Q: What does r²SCAN give for La15AuO24 (P-1)?
A: The total spin moment per formula unit is 0.00 μB.

Task: estimate the r²SCAN result for MgVSiO4 (Imma).
Answer: total spin moment per formula unit 0.00 μB

Task: estimate the r²SCAN result for LuYO2 (R-3m).
Answer: total spin moment per formula unit 0.00 μB

Q: What does r²SCAN give for tetragonal TcTe2O6 (I4cm, tetragonal)?
A: The total spin moment per formula unit is 0.00 μB.

Q: What does GGA-PBEsol give for tetragonal BaCaHf2O6 (P42mc, tetragonal)?
A: The total spin moment per formula unit is 0.00 μB.

Task: estimate the AM05 result for trigonal Fe3Co2Pt (P-3m1, trigonal) (remark: another spin order may be lower).
Answer: total spin moment per formula unit 12.88 μB

Q: What does r2SCAN+D4 give for orthorhombic Ge2O3Cl2 (Ccc2, orthorhombic)?
A: The total spin moment per formula unit is 0.00 μB.

Q: What does PBE+U give for triclinic K6PbNiO5 (P-1, triclinic) (remark: another spin order may be lower)?
A: The total spin moment per formula unit is 2.00 μB.